GGA-PBEsol run on rocksalt thorium monophosphide finished: magnetic moment per atom = 0.00 μB per atom
r2SCAN+U run on Rb₂BaPu₂O₇ (space group I4/mmm, tetragonal) finished: magnetic moment per atom = 0.00 μB per atom
r2SCAN+SOC run on Sr₂Ta₂O₇ (strontium pyrotantalate) (space group Cmcm, orthorhombic) finished: calculated band gap = 3.44 eV; vs measured: band gap 4.6 eV (powder)
PET-OMAD-S (machine-learned potential) run on MgScPtAg (space group F-43m) finished: formation energy = -0.70 eV atom⁻¹
r2SCAN with HSE06 band edges run on LaPdSbO6 (space group P312), Pd on La's site finished: emission linewidth at 300 K for electron capture by the 0 charge state = 0.40 eV
r²SCAN run on VSnSb (space group Fmmm, orthorhombic) finished: density of electronic states at ε_F = 0.34 per eV per atom
GW (G₀W₀@r2SCAN) run on Mg2ZnO3 (space group P-3m1) finished: calculated smallest direct band-gap energy E_g,dir = 6.05 eV, quasiparticle residue at the top of the valence band = 0.79, spectral weight of the quasiparticle peak at the CBM = 0.85, calculated band gap with SOC = 5.93 eV, calculated minimum vertical band gap in the presence of SOC = 6.05 eV
PET-MAD-S 1.6 (machine-learned potential) run on AlGaS₂Te (space group Imm2, orthorhombic) finished: mean atomic volume = 25.8 A^3/atom
SCAN+rVV10 run on YZr2N3 (space group P-3m1) finished: formation energy = -2.08 eV atom⁻¹
r2SCAN, harmonic run on Sr₂La₂O₅ (space group Cmcm, orthorhombic) finished: lowest optical phonon frequency ω_opt(Γ) in r2SCAN (< 0 if imaginary) = -6 cm-1, r2SCAN maximum zone-center phonon frequency without the nonanalytic correction = 513 cm-1, lowest phonon frequency at cell-doubling wave vectors from r2SCAN (negative values denote imaginary modes) = -4 cm-1, r²SCAN maximum phonon frequency ω_max = 514 cm-1
GGA-PBEsol run on Ba₂RuRhSn₂ (space group P4̄m2, tetragonal) finished: elastic tensor component C33 = 37.64 GPa, elastic tensor component C44 = 11.86 GPa, VRH Poisson's ratio = 0.265, polycrystalline longitudinal sound velocity = 3.070 km/s, speed of sound (shear waves, polycrystal) = 1.736 km/s, Debye temperature from elastic constants = 189.6 K
r²SCAN run on NiZn₂O₄ (space group Imma, orthorhombic), ε_biax = -0.75% in the (010) plane finished: energy difference ΔE with respect to the unstrained lattice = 1.209 meV atom⁻¹, mean in-plane stress σ_∥ (positive = tensile) = -2.353 GPa
r²SCAN run on LaAl2Si2 (space group P-3m1) (remark: metallic, and in good metals electrons carry most of the heat) finished: electronic thermal conductivity from the Wiedemann–Franz law at 300 K = 36 W/m·K, Pugh ratio (K/G) = 1.79, compressional wave velocity = 5.96 km/s, transverse acoustic velocity = 3.37 km/s, Debye velocity = 3.75 km/s, Debye temperature = 400 K, minimal lattice thermal conductivity (k_min) = 0.91 W/m·K
r2SCAN+rVV10 run on GaSnI₂Cl (space group Cmcm, orthorhombic), Mössbauer signal from 119Sn nuclei finished: Sn isomer shift relative to CaSnO₃ or SnO₂ = 4.13 mm/s, Sn Mössbauer ΔE_Q = -0.80 mm/s, principal EFG component V_zz at the Sn site = 9.69 ×10²¹ V/m², Sn quadrupolar asymmetry parameter η_Q = 0.07
r2SCAN+rVV10 run on TmIn₃(111)/hexagonal BN(0001) stack finished: shortest film–substrate distance = 3.66 Å, interface dipole = 0.598 eV
r2SCAN+U run on PbZnCo₂F₈ (space group P2/m, monoclinic) finished: absolute local spin moment on Co including SOC = 2.63 μ_B
r²SCAN run on TmRh2Si2 (space group I4/mmm) finished: plasma energy = 4.42 eV, root mean square (RMS) electron velocity on the Fermi surface = 5.32 ×10⁵ m/s, product of resistivity and mean free path = 15.1 ×10⁻¹⁶ Ω m², minimum plasma frequency = 3.85 eV, ω_p,max = 5.39 eV, best-axis ρλ = 10.8 ×10⁻¹⁶ Ω m²
HSE run on SnF₃ (space group C2/c, monoclinic) finished: calculated band gap = 4.95 eV
r2SCAN+U run on Ag₃UI₂Cl₆ (space group C2/m, monoclinic) finished: valence band effective density of states N_v at 300 K = 4.7e+19 cm⁻³, splitting between the top valence band and the next same-spin band = 0.10 eV, separation of the valence-band edges of the two spin channels = 0.01 eV
r2SCAN+rVV10 run on MgGa₂Te₄ (space group I4̄, tetragonal), 600 K finished: phonon frequency below which 50% of the heat is carried = 30 cm-1, phonon frequency below which 90% of the heat is carried = 69 cm-1
r2SCAN+rVV10 run on Rb₂Hg(CN)₄ (space group Fd3̄m, cubic) finished: stiffness coefficient c11 = 22.1 GPa, stiffness coefficient c12 = 14.9 GPa, stiffness coefficient c44 = 1.6 GPa
r2SCAN + spin-orbit coupling run on Ge2As2Te5 (space group P-3m1) (remark: The undoped crystal's own electrons and holes change the coefficient by 10 μV/K or more up to 10¹⁸ per cm³ at 300 K, up to 10¹⁹ at 600 K and up to 10²⁰ at 900 K, and the second set's often at heavier doping and lower temperature too. Those values hang on the gap, and on giving electrons and holes the same relaxation time. r2SCAN usually makes a gap too narrow. HSE06 gives these bands a gap of 0.37 eV) finished: undoped Seebeck coefficient α at 300 K (scattering rate ∝ DOS) = -154 μV/K, undoped Seebeck coefficient α at 600 K (scattering rate ∝ DOS) = -57 μV/K, undoped Seebeck coefficient α at 900 K (scattering rate ∝ DOS) = -36 μV/K
r²SCAN run on (100)-oriented GdPt₄In surface (space group F4̄3m, cubic), outermost layer a half-occupied layer of Gd, subsurface 2 Pt finished: isotropic part of the surface stress tensor (positive for tension) = 2.0 N/m
r2SCAN+rVV10 run on RbDyS2 (space group R-3m) finished: principal EFG component V_zz at the Rb site = -7.00 ×10²¹ V/m², Rb quadrupolar asymmetry parameter η_Q = 0.00, magnitude of e²qQ/h at the Rb site = 22.6 MHz, highest Rb NQR frequency = 11.3 MHz, principal EFG component V_zz at the S site = -0.102 ×10²¹ V/m², S quadrupolar asymmetry parameter η_Q = 0.00
r2SCAN+U run on Cs₃PuF₇ (space group Cm, monoclinic) finished: E_VBM − E_VBM(opposite spin) = 1.17 eV, spin splitting between the conduction band edges = 0.92 eV
r²SCAN run on PtInSi (space group P4/nmm) finished: unscreened Drude plasma frequency ħω_p = 6.41 eV, minimum unscreened plasma energy over polarizations = 5.25 eV, energy of the lowest plasmon mode = 16.05 eV, negative of the ratio of the real to the imaginary part of the permittivity at 633 nm = 0.37, absorptance averaged over the solar spectrum in the opaque limit = 35 %, T_lum (film thickness 10 nm) = 38 %
r2SCAN + spin-orbit coupling run on Hg2CdSeS2 (space group Cmc21), electrons (remark: The undoped crystal's own electrons and holes change the coefficient by 10 μV/K or more up to 10¹⁸ per cm³ at 600 K and up to 10¹⁸ at 900 K, and the second set's often at heavier doping and lower temperature too. Those values hang on the gap, and on giving electrons and holes the same relaxation time. r2SCAN usually makes a gap too narrow. HSE06 gives these bands a gap of 0.79 eV) finished: thermopower at 300 K for a doping level of 1e+18 cm⁻³ = -127 μV/K, thermopower at 300 K for a doping level of 1e+19 cm⁻³ = -45 μV/K
r2SCAN+rVV10 run on MgCoS₂ (space group R3m, rhombohedral) finished: crystal density = 3.02 g/cm3, energy relative to competing phases = 94 meV atom⁻¹, cohesive energy = 4.24 eV atom⁻¹
HSE run on C₅H₄N₂O₄Zn (space group P2₁/c, monoclinic) finished: calculated smallest direct band-gap energy E_g,dir = 4.22 eV, calculated band gap with SOC = 4.22 eV
r2SCAN+rVV10 with HSE06 band edges run on HfS₃ (hafnium trisulfide) (space group P2₁/m, monoclinic), P_S center, Wyckoff 2e, x = 0.03, y = 0.25, z = 0.83 finished: trap level E_t − E_v (3+/2+) = 0.21 eV, trap depth E_c − E_t (3+/2+) = 1.76 eV, trap level E_t − E_v (2+/1+) = 0.42 eV, trap depth E_c − E_t (2+/1+) = 1.55 eV, trap level E_t − E_v (1+/0) = 1.01 eV, donor ionization energy (1+/0) = 0.96 eV
r2SCAN+rVV10 run on NaCmCl₄ (space group P1̄, triclinic) finished: total moment μ_tot = 0.00 μB per formula unit
r²SCAN run on RhPd₂Pt₅ (space group Fmmm, orthorhombic) finished: site-projected magnetic moment of Rh = 1.24 μ_B, site-projected magnetic moment of Pd = 0.36 μ_B